First-principles data

Compound; Symmetry; Functional; Result
InAgMg5; No. 123; DFT-r2SCAN; "free-carrier plasma energy without interband screening 7.22 eV; lowest plasmon energy 10.44 eV; Q_LSP (−ε′/ε″) at 633 nm 1.7; solar energy absorption of an opaque layer 17 %; luminous transmittance of a 10 nm thick film 22 %; width of the photon-energy range with hyperbolic dispersion 0.00 eV"
Ca2Zn2Ga3; C2/m; DFT-r2SCAN; "free-carrier plasma energy without interband screening 4.77 eV; unscreened plasma energy (minimum over polarisation directions) 4.20 eV; lowest plasmon energy 12.66 eV; Q_LSP (−ε′/ε″) at 633 nm 0.22; solar energy absorption of an opaque layer 36 %; luminous transmittance of a 10 nm thick film 20 %"
CuSi3P4; No. 42; DFT-r2SCAN; "free-carrier plasma energy without interband screening 3.78 eV; unscreened plasma energy (minimum over polarisation directions) 1.68 eV; lowest plasmon energy 1.72 eV; transparency window width above the plasmon energy 0.00 eV; solar energy absorption of an opaque layer 60 %; luminous transmittance of a 10 nm thick film 51 %"
beta-magnesium silver antimonide; No. 129; DFT-r2SCAN; "free-carrier plasma energy without interband screening 2.10 eV; unscreened plasma energy (minimum over polarisation directions) 1.92 eV; lowest plasmon energy 13.01 eV; solar energy absorption of an opaque layer 55 %; luminous transmittance of a 10 nm thick film 21 %; width of the photon-energy range with hyperbolic dispersion 0.00 eV"
Ga2CuPt4Mg; No. 166; DFT-r2SCAN; "free-carrier plasma energy without interband screening 6.69 eV; unscreened plasma energy (minimum over polarisation directions) 6.11 eV; lowest plasmon energy 19.02 eV; Q_LSP (−ε′/ε″) at 633 nm 0.42; solar energy absorption of an opaque layer 35 %; luminous transmittance of a 10 nm thick film 38 %"
Zn8Mg3Y; No. 156; DFT-r2SCAN; "free-carrier plasma energy without interband screening 4.27 eV; unscreened plasma energy (minimum over polarisation directions) 3.83 eV; lowest plasmon energy 12.20 eV; Q_LSP (−ε′/ε″) at 633 nm 0.48; solar energy absorption of an opaque layer 29 %; luminous transmittance of a 10 nm thick film 14 %"
PdSrAs; No. 109; DFT-r2SCAN; "free-carrier plasma energy without interband screening 3.70 eV; unscreened plasma energy (minimum over polarisation directions) 3.31 eV; lowest plasmon energy 13.26 eV; solar energy absorption of an opaque layer 54 %; luminous transmittance of a 10 nm thick film 46 %; width of the photon-energy range with hyperbolic dispersion 0.08 eV"
Y6GeTe2S3; No. 12; DFT-r2SCAN; "free-carrier plasma energy without interband screening 3.36 eV; unscreened plasma energy (minimum over polarisation directions) 3.11 eV; lowest plasmon energy 16.65 eV; solar energy absorption of an opaque layer 55 %; luminous transmittance of a 10 nm thick film 55 %; width of the photon-energy range with hyperbolic dispersion 0.00 eV"
Pt7SnSi2; I4/mmm; DFT-r2SCAN; "free-carrier plasma energy without interband screening 4.63 eV; unscreened plasma energy (minimum over polarisation directions) 4.45 eV; lowest plasmon energy 21.01 eV; solar energy absorption of an opaque layer 41 %; luminous transmittance of a 10 nm thick film 19 %; width of the photon-energy range with hyperbolic dispersion 0.00 eV"
Zr2TiAgN; P4/mmm; DFT-r2SCAN; "free-carrier plasma energy without interband screening 3.24 eV; unscreened plasma energy (minimum over polarisation directions) 2.72 eV; lowest plasmon energy 13.23 eV; solar energy absorption of an opaque layer 47 %; luminous transmittance of a 10 nm thick film 26 %; width of the photon-energy range with hyperbolic dispersion 0.00 eV"
GaRuLa2; No. 11; DFT-r2SCAN; "free-carrier plasma energy without interband screening 3.09 eV; unscreened plasma energy (minimum over polarisation directions) 2.74 eV; lowest plasmon energy 12.28 eV; Q_LSP (−ε′/ε″) at 633 nm 0.12; solar energy absorption of an opaque layer 39 %; luminous transmittance of a 10 nm thick film 22 %"
Cu5Pt2Ge; No. 55; DFT-r2SCAN; "free-carrier plasma energy without interband screening 4.88 eV; unscreened plasma energy (minimum over polarisation directions) 4.48 eV; lowest plasmon energy 16.49 eV; Q_LSP (−ε′/ε″) at 633 nm 0.57; solar energy absorption of an opaque layer 32 %; luminous transmittance of a 10 nm thick film 28 %"